compound, space group, functional, result
Li2Cr2O7·2H2O, Cc, r2SCAN + spin-orbit coupling, valence spin splitting 3 meV; conduction spin splitting 0.00 meV
C4H3ClO4, P21/c, r2SCAN + spin-orbit coupling, valence spin splitting 0.00 meV; valence spin splitting coefficient α 0.00 eV Å; conduction spin splitting 0.00 meV; conduction spin splitting coefficient α 0.00 eV Å